Simulation summary

## MoMg3N4 [Pmn2_1, No. 31]
r²SCANh results
calculated energy band gap: 4.22 eV

## CH3I [Pnma, No. 62]
r²SCAN+rVV10 results
dNN(C–H): 1.09 Å
dNN(C–I): 2.15 Å

## MoNb9O25(001) surface [C2, No. 5], top layer O, then O
r²SCAN+U results
electron work function: 8.64 eV

## Ba2AgZn3Bi4 [P-4m2]
r²SCAN+rVV10 results
bare conduction-electron plasma energy Ep: 4.57 eV
lowest principal unscreened plasma frequency: 0.94 eV
lowest bulk plasmon energy: 11.12 eV
solar absorptivity of the opaque material: 46 %
T_vis of a 10 nm film: 22 %
width of the energy range where the principal components of Re ε differ in sign: 0.56 eV

## iridium(IV) selenide [Pnma, No. 62]
B3LYP results
calculated energy band gap: 1.00 eV
expt.: optical gap 1.0 eV (orthorhombic, polycrystal, p-type, approximate value)

## ZrAuCuSn [Pmmm]
r2SCAN results
mean atomic volume: 18.4 Å^3/atom

## AlZn2Au4Y [R-3m, No. 166]
r2SCAN results
mean Y Bader volume: 15.3 Å³
mean Au Bader volume: 24.1 Å³
mean Zn Bader volume: 13.2 Å³
mean Al Bader volume: 6.5 Å³

## BiAgNaCl5 [C2/c, No. 15]
r²SCAN+rVV10 results
ΔE_hull: 54 meV/atom
cohesive energy: 2.94 eV per atom
D_calc: 3.91 g/cc
ΔEf with SOC: -1.212 eV per atom

## Cs2RbInBi2 [Ibam]
r²SCAN+rVV10 shifted to the HSE06 gap results
long-wavelength limit of the optical refractive index n∞: 2.97
ε_inf: 8.83
index of refraction at 589 nm: 3.11
static electronic birefringence: 0.215
Δn at 589 nm: 0.619
energy at which direct absorption first reaches 1 per micrometre: 1.00 eV

## WCa2O5 [P2_1/c, No. 14], holes
HSE06 with spin–orbit coupling results
(PF/τ)_max (300 K): 6.9 ×10¹⁰ W/(m K² s)
(PF/τ)_max (600 K): 9.3 ×10¹⁰ W/(m K² s)
(PF/τ)_max (900 K): 11 ×10¹⁰ W/(m K² s)

## AlGaCr6 [Pm-3, No. 200]
r2SCAN results
remark: The state that began with all its spins parallel has lost its moments, and lies 179 meV per spin above this order in r2SCAN, which is far less than parallel spins do in the model. So its spins don't follow the model, and none of these values can be relied on
Neel temperature: 923 K
mean-field estimate of the ordering temperature: 2090 K
Curie–Weiss temperature: -3560 K
magnon bandwidth: 530 meV
fastest spin-wave speed: 130 km s⁻¹

## Y2H2SeS3 [Pm]
r²SCAN+D3(BJ) results
lowest optical-branch frequency at the BZ center (negative for an imaginary mode): 63.35 cm^-1

## NiAsP [P21/c]
r2SCAN results
formation energy from the elements: -0.34 eV per atom

## Ba2GeS4 [Pnma, No. 62]
r²SCAN+rVV10 and r²SCAN results
electron polaron coupling constant α: 2.76
electron polaron stabilization energy: 67 meV
effective mass of the electron polaron: 1.2 m0
Fröhlich polaron coupling constant for holes: 3.37
Eb (hole polaron): 82 meV

## SiBCNH3Cl5 [P2_1/m, No. 11]
r²SCAN+rVV10 results
remark: elastically unstable
elastic modulus c11: 20.0 GPa
elastic modulus c12: 1.6 GPa
elastic modulus c13: 8.7 GPa
elastic modulus c22: 23.4 GPa
elastic modulus c23: 4.2 GPa
elastic modulus c33: 22.1 GPa

## Ga2ZrLuLa [I-4m2, No. 119]
PBEsol results
remark: without LO-TO splitting
top zone-centre optical mode: 218 cm^-1

## KNaTeO3·3H2O [P31c, No. 159]
r2SCAN results
highest electromechanical coupling k² in the thickness-shear mode: 3.7 %
maximum effective transverse piezoelectric coefficient e31,f: 0.17 C m⁻²
maximum harvesting FOM (e31,f)²/(ε_0ε_r): 0.59 GPa

## ZnPdYCa [Amm2, No. 38]
r2SCAN results
worst-axis ρ0λ: 18.9 ×10⁻¹⁶ Ω m²

## W7O26P2 [P321, No. 150]
r²SCAN+U results
formation energy from the elements: -2.19 eV per atom

## SiSn [P6_3mc, No. 186], -0.5% biaxial strain parallel to (0001)
HSE06 results
mean atomic volume: 26.9 Å^3/atom

## dipotassium magnesium dicarbonate [R-3m, No. 166], mobile electrons
r²SCAN with spin–orbit coupling results
absolute Seebeck coefficient S(T = 300 K) at doping level N = 1e+18 cm⁻³: -510 μV/K
absolute Seebeck coefficient S(T = 300 K) at doping level N = 1e+19 cm⁻³: -314 μV/K
absolute Seebeck coefficient S(T = 300 K) at doping level N = 1e+20 cm⁻³: -136 μV/K
absolute Seebeck coefficient S(T = 300 K) at doping level N = 1e+21 cm⁻³: -35 μV/K

## C2/c Ta2O5(100) on P63mc MoN(11-20)
r²SCAN+rVV10 results
remark: this method missed its lab check
bulk static εr of the film material along the surface normal: 28.0
clamped-ion bulk permittivity of the film material in the film thickness direction: 5.12

## ZnIr3Ca2Si4 [P-4m2, No. 115]
r2SCAN results
interband imaginary permittivity ε″ at 3 eV: 8.7
interband imaginary permittivity ε″ at 5 eV: 6.3

## In2Y [Cmmm, No. 65]
r2SCAN results
formation energy from the elements: -0.57 eV per atom

## (NH4)2C4N12 [C2/m, No. 12]
r²SCAN with spin–orbit coupling results
valence-band spin-splitting energy: 0.00 meV
valence-band spin-splitting coefficient α: 0.00 eV Å
conduction-electron spin splitting: 0.00 meV
CB spin-splitting coefficient α: 0.00 eV Å

## AlHf4C2Te(11-20) surface [P-6m2, No. 187], 5.0 Å thick
HSE06 results
remark: doubtful: it includes the strain energy of another functional's geometry
E_surf: 2.03 J/m²

## La3Au3Bi4 [I-43d], electrons
r²SCAN with spin–orbit coupling results
remark: The undoped crystal's own electrons and holes change the coefficient by 10 μV/K or more up to 10¹⁹ per cm³ at 600 K and up to 10²⁰ at 900 K, and the second set's often at heavier doping and lower temperature too. Those values hang on the gap, and on giving electrons and holes the same relaxation time. r2SCAN usually makes a gap too narrow. HSE06 gives these bands a gap of 0.49 eV
maximum power factor divided by relaxation time at 300 K with a Seebeck coefficient magnitude of at least 100 μV/K: 12 ×10¹⁰ W/(m K² s)

## Ga2Pd3Ba [P6/mmm, No. 191]
r2SCAN results
ωp: 4.70 eV
Fermi velocity vF (rms): 8.74 ×10⁵ m/s
bulk resistivity × electron mean free path: 21.6 ×10⁻¹⁶ Ω m²
minimum unscreened plasma frequency: 2.40 eV
ħω_p (max): 7.39 eV
product of resistivity and electron mean free path along the most favourable axis: 9.47 ×10⁻¹⁶ Ω m²

## LiNa2K3I6 [C2/m, No. 12]
r²SCAN+rVV10 results
Li quadrupolar coupling constant CQ (absolute value): 0.0083 MHz
maximum lithium nuclear quadrupole resonance (NQR) frequency: 0.0042 MHz

## Ga2MnCr3 [P4mm, No. 99]
r2SCAN results
nearest-neighbour Cr–Cr distance: 2.57 Å
dNN(Cr–Mn): 2.60 Å
dNN(Cr–Ga): 2.64 Å
dNN(Mn–Ga): 2.64 Å

## BeRb2Cs2As2 [R-3m, No. 166]
r²SCAN+rVV10 results
in-plane electron effective mass m*ab: 0.30 m0
conduction-band effective mass along c: 0.33 m0

## Ta4CoP [I422]
r2SCAN results
formation energy from the elements: -0.59 eV per atom